Simulation summary

tetrapalladium sulfide (Pd4S) (P-421c) by PET-MAD-S 1.6 (machine-learned potential) → unit cell volume 150.0 Å³, number of atoms in the cell 10
CsCu3Si4O12 (C2/m) by r2SCAN → unit cell volume (Z = 2) 508.8 Å³